r²SCAN+rVV10 with HSE06 band edges gives RbCaF₃(110) (Pm3̄m) deposited on CdCN₂(011̄2) (R3̄m) a valence band offset Ev(RbCaF₃) − Ev(CdCN₂) of -3.95 eV and a conduction band offset Ec(RbCaF₃) − Ec(CdCN₂) of 1.17 eV.
r²SCAN predicts that FeNbB [P6̄2m] has a saturation magnetisation μ_0M_s of 0.13 T and a spin polarisation P(EF) of 28 %.
r²SCAN+U+rVV10 gives Cu₂SbCl₆ [C2] a closest Cu–Cl contact distance of 2.17 Å and a closest Sb–Cl contact distance of 2.44 Å.
r²SCAN+rVV10 predicts that C₁₁H₈ClN₃O [P1̄] has a closest H–N contact distance of 1.02 Å, a closest C–H contact distance of 1.08 Å, a closest C–O contact distance of 1.23 Å, a closest C–N contact distance of 1.33 Å, a distance between nearest carbon atoms of 1.38 Å and a closest C–Cl contact distance of 1.74 Å.
r²SCAN+U+rVV10 shifted to the HSE06 gap predicts that InSn2VCl8 [P-1] has a refractive index n (λ → ∞) of 2.08, an electronic dielectric constant of 4.32, a real part of the complex refractive index at 589 nm of 2.19, an optical anisotropy Δn in the long-wavelength limit of 0.123, a birefringence value (Δn) at λ = 589 nm of 0.189 and a direct optical absorption onset E_onset at 1 μm⁻¹ of 2.29 eV.
r²SCAN gives Au₅Ag₄Mn [P4/mmm] a maximum spin moment within an atomic sphere of 4.28 μ_B.
r²SCAN gives Zn₂CuLa₈ [C2/m] a width of the photon-energy range with hyperbolic dispersion of 0.00 eV and an average interband dielectric loss factor ε″ over the 800–2500 nm band of 56.
r²SCAN predicts that AlY₂Se [Cmcm] has a density of 4.78 g/cm^3, a formation energy with respect to competing phases of -39 meV/atom, a crystal binding energy relative to isolated atoms of 4.89 eV per atom and a density of states at the Fermi level of 0.42 per eV per atom.
r²SCAN predicts that Sc2Pt3Cu4 [C2/m] has a scandium electric field gradient (Vzz) of 2.78 ×10²¹ V/m², a ηQ(Sc) of 0.07, a size of the Sc NMR quadrupolar coupling CQ of 14.8 MHz and a highest ν_NQR(Sc) of 3.17 MHz.
r²SCAN+rVV10 gives Mg2Ga2Se2S3 [P-3m1] a closest Ga–S contact distance of 2.18 Å, a closest Ga–Se contact distance of 2.45 Å and a closest Mg–S contact distance of 2.54 Å.
r²SCAN+rVV10 gives Rb₃I₂Br [Immm] an E_above_hull of 8 meV/atom, a crystal binding energy relative to isolated atoms of 2.94 eV per atom, a density of 3.57 g/cm^3 and a formation enthalpy with spin-orbit coupling of -1.784 eV per atom.
GGA-PBEsol predicts that SrCa2TeN4 [Pmn21] has a median optical transition energy E_med of 5.898 eV and a direction-averaged hole mass mh (harmonic mean) of 1.812 mₑ.
r²SCAN predicts that CdBaTl₂F₆ [P2₁/c] has a calculated energy gap of 4.42 eV.
r²SCAN gives Sn₂GaPd₄ [P1] a resistivity–mean free path product along the worst axis of 22.5 ×10⁻¹⁶ Ω m².
r²SCAN predicts that LaYScAlO6 [P21] has a MCIA on the silicon (001) substrate for mismatch up to 2% of 30 Å² and an ε_misfit on Si(001) (best simple lattice match) of 1.0 %.
r²SCAN+rVV10 predicts that Ta₃B₂(100) (P4/mbm) grown on Bi₂O₂Se(103) (I4/mmm) has a shortest nearest-neighbor distance across the interface of 1.97 Å.